Calculated properties

formula & symmetry & theory & result \\
\hline
K3LiNp2Se6 & C2/m, no. 12 & r²SCAN+rVV10 & electron density of states mass 19 m_e; effective density of conduction states at 300 K 2.1e+21 per cm³; distance to the next conduction band of its spin 0.06 eV; hole mass 26 m_e; hole density of states mass 12 m_e; effective density of valence states at 300 K 1e+21 per cm³ \\
Ca2ZnBi2 & Cmc2_1, no. 36 & r²SCAN+rVV10 & electron density of states mass 0.45 m_e; effective density of conduction states at 300 K 7.5e+18 per cm³; distance to the next conduction band 0.43 eV; hole mass 0.23 m_e; hole density of states mass 0.42 m_e; effective density of valence states at 300 K 6.9e+18 per cm³ \\
Rb2Li14Pd3O14 & Immm & r2SCAN & electron density of states mass 8.0 m_e; effective density of conduction states at 300 K 5.6e+20 per cm³; distance to the next conduction band 0.00 eV; hole mass 6.4 m_e; hole density of states mass 8.1 m_e; effective density of valence states at 300 K 5.8e+20 per cm³ \\
Li2LaNpO2Te2 & P4mm, no. 99 & r2SCAN & electron density of states mass 1.5 m_e; effective density of conduction states at 300 K 4.8e+19 per cm³; distance to the next conduction band of its spin 0.03 eV; hole mass 20 m_e; hole density of states mass 16 m_e; effective density of valence states at 300 K 1.7e+21 per cm³ \\
NaMo3O8 & C2/m, no. 12 & r²SCAN+U & electron density of states mass 2.5 m_e; effective density of conduction states at 300 K 1e+20 per cm³; distance to the next conduction band of its spin 0.25 eV; hole mass 5.4 m_e; hole density of states mass 8.8 m_e; effective density of valence states at 300 K 6.6e+20 per cm³ \\
Cs2Ga6Ge3Te14 & P-3m1, no. 164 & r²SCAN+rVV10 & electron density of states mass 0.34 m_e; effective density of conduction states at 300 K 5.1e+18 per cm³; distance to the next conduction band 0.03 eV; hole mass 0.99 m_e; hole density of states mass 1.5 m_e; effective density of valence states at 300 K 4.4e+19 per cm³ \\
RaMnO2 & P3_121, no. 152 & r²SCAN+U & electron density of states mass 0.51 m_e; effective density of conduction states at 300 K 9.2e+18 per cm³; distance to the next conduction band of its spin 0.53 eV; hole mass 8.9 m_e; hole density of states mass 8.8 m_e; effective density of valence states at 300 K 6.5e+20 per cm³ \\
KCrO2 & R-3m, no. 166 & r²SCAN+U & electron density of states mass 6.7 m_e; effective density of conduction states at 300 K 4.4e+20 per cm³; distance to the next conduction band of its spin 0.01 eV; hole mass 7.2 m_e; hole density of states mass 5.2 m_e; effective density of valence states at 300 K 2.9e+20 per cm³ \\
Cs2KAlBi2 & Ibam & r²SCAN+rVV10 & electron density of states mass 0.13 m_e; effective density of conduction states at 300 K 1.2e+18 per cm³; distance to the next conduction band 0.69 eV; hole mass 1.2 m_e; hole density of states mass 1.7 m_e; effective density of valence states at 300 K 5.7e+19 per cm³ \\
Ca3GaN3 & Cmcm, no. 63 & r2SCAN & electron density of states mass 0.27 m_e; effective density of conduction states at 300 K 3.6e+18 per cm³; distance to the next conduction band 1.04 eV; hole mass 0.75 m_e; hole density of states mass 1.5 m_e; effective density of valence states at 300 K 4.6e+19 per cm³ \\
Sr5V2N6 & C2/c, no. 15 & r2SCAN & electron density of states mass 2.6 m_e; effective density of conduction states at 300 K 1.1e+20 per cm³; distance to the next conduction band 0.12 eV; hole mass 2.9 m_e; hole density of states mass 3.8 m_e; effective density of valence states at 300 K 1.9e+20 per cm³ \\
C14H18Cl2N2O2 & P-1 & r²SCAN+rVV10 & electron density of states mass 3.2 m_e; effective density of conduction states at 300 K 1.4e+20 per cm³; distance to the next conduction band 0.54 eV; hole mass 6.1 m_e; hole density of states mass 6.4 m_e; effective density of valence states at 300 K 4e+20 per cm³ \\
Mg5MnSe6 & C2/m, no. 12 & r2SCAN & electron density of states mass 0.62 m_e; effective density of conduction states at 300 K 1.2e+19 per cm³; distance to the next conduction band of its spin 0.37 eV; hole mass 1.5 m_e; hole density of states mass 2.7 m_e; effective density of valence states at 300 K 1.1e+20 per cm³ \\
Rb2OsCl6 & I4/mmm, no. 139 & r²SCAN+rVV10 & electron density of states mass 12 m_e; effective density of conduction states at 300 K 1.1e+21 per cm³; distance to the next conduction band of its spin 0.00 eV; hole mass 2.5 m_e; hole density of states mass 3.7 m_e; effective density of valence states at 300 K 1.8e+20 per cm³ \\
PdP2O7 & P21/c & r2SCAN & electron density of states mass 1.8 m_e; effective density of conduction states at 300 K 6.1e+19 per cm³; distance to the next conduction band 0.08 eV; hole mass 2.8 m_e; hole density of states mass 2.7 m_e; effective density of valence states at 300 K 1.1e+20 per cm³ \\
Rb2AuNbS4 & Fddd, no. 70 & r²SCAN+rVV10 & electron density of states mass 1.6 m_e; effective density of conduction states at 300 K 5e+19 per cm³; distance to the next conduction band 0.06 eV; hole mass 1.3 m_e; hole density of states mass 2.1 m_e; effective density of valence states at 300 K 7.7e+19 per cm³ \\